First-principles data

Task: estimate the r2SCAN result for Sn$_{4}$CuNiCa$_{2}$ (space group Amm2, #38).
Answer: ρλ along the worst axis 31.0 ×10⁻¹⁶ Ω m²

Task: estimate the r2SCAN result for TaMo9 (space group P21/m).
Answer: ρλ along the worst axis 8.32 ×10⁻¹⁶ Ω m²

Q: What does r²SCAN+rVV10 give for Y$_{3}$La$_{5}$Se$_{8}$ (space group R$\bar{3}$m, #166)?
A: The ρλ along the worst axis is 14.5 ×10⁻¹⁶ Ω m².

Task: estimate the r2SCAN result for CuIr$_{2}$Rh (space group C2/m, #12).
Answer: ρλ along the worst axis 18.2 ×10⁻¹⁶ Ω m²

Task: estimate the r2SCAN result for CuPtY$_{2}$ (space group P2$_{1}$/m, #11).
Answer: ρλ along the worst axis 28.7 ×10⁻¹⁶ Ω m²

Task: estimate the r2SCAN result for AlInNi$_{2}$ (space group P4/mmm, #123).
Answer: ρλ along the worst axis 10.1 ×10⁻¹⁶ Ω m²

Task: estimate the r2SCAN result for Ta2AlB6 (space group P6/mmm).
Answer: ρλ along the worst axis 10.7 ×10⁻¹⁶ Ω m²

Q: What does r2SCAN give for Co$_{5}$Fe$_{2}$Ti (space group I4/mmm, #139)?
A: The ρλ along the worst axis is 14.5 ×10⁻¹⁶ Ω m² and the spin polarization of the current is 59 %.

Q: What does r2SCAN give for SnGa$_{2}$Ag$_{3}$ (space group Cmcm, #63)?
A: The ρλ along the worst axis is 13.9 ×10⁻¹⁶ Ω m².

Task: estimate the r2SCAN result for YMgAu4Ga2 (space group R-3m).
Answer: ρλ along the worst axis 17.0 ×10⁻¹⁶ Ω m²

Task: estimate the r2SCAN result for Ga$_{4}$CuNiMg$_{2}$ (space group Amm2, #38).
Answer: ρλ along the worst axis 20.1 ×10⁻¹⁶ Ω m²

Task: estimate the r2SCAN result for Zn$_{3}$La$_{2}$Ca$_{2}$ (space group R$\bar{3}$m, #166).
Answer: ρλ along the worst axis 79.3 ×10⁻¹⁶ Ω m²

Task: estimate the r2SCAN result for Rh$_{5}$Hf$_{2}$As (space group Pbam, #55).
Answer: ρλ along the worst axis 408 ×10⁻¹⁶ Ω m²

Task: estimate the r2SCAN result for Ga$_{3}$Pt$_{8}$La$_{3}$ (space group C2/m, #12).
Answer: ρλ along the worst axis 39.8 ×10⁻¹⁶ Ω m²

Q: What does r2SCAN give for TbCd3 (space group Cmcm)?
A: The ρλ along the worst axis is 20.9 ×10⁻¹⁶ Ω m².

Q: What does r2SCAN give for HfCrC (space group P-62m)?
A: The ρλ along the worst axis is 61.4 ×10⁻¹⁶ Ω m² and the spin polarization of the current is -34 %.

Q: What does r2SCAN give for Fe$_{3}$VNb$_{2}$ (space group P6$_{3}$/mmc, #194)?
A: The ρλ along the worst axis is 34.9 ×10⁻¹⁶ Ω m².

Task: estimate the r2SCAN result for In$_{2}$PtMg$_{3}$La$_{3}$ (space group P$\bar{6}$2m, #189).
Answer: ρλ along the worst axis 25.0 ×10⁻¹⁶ Ω m²

Q: What does r2SCAN give for Ta (space group P-421m)?
A: The ρλ along the worst axis is 32.6 ×10⁻¹⁶ Ω m².

Task: estimate the r2SCAN result for BiIn$_{3}$Hf$_{12}$ (space group P4/mmm, #123).
Answer: ρλ along the worst axis 26.9 ×10⁻¹⁶ Ω m²

Task: estimate the r2SCAN result for CaY3Al2 (space group Pmma).
Answer: ρλ along the worst axis 178 ×10⁻¹⁶ Ω m²

Task: estimate the r2SCAN result for Ni$_{3}$Sr$_{2}$Si$_{2}$ (space group Pmma, #51).
Answer: ρλ along the worst axis 90.2 ×10⁻¹⁶ Ω m²

Q: What does r2SCAN give for Ba3Ag4In4 (space group Immm)?
A: The ρλ along the worst axis is 31.6 ×10⁻¹⁶ Ω m².

Task: estimate the r2SCAN result for YRu2GeP (space group I4mm).
Answer: ρλ along the worst axis 20.6 ×10⁻¹⁶ Ω m²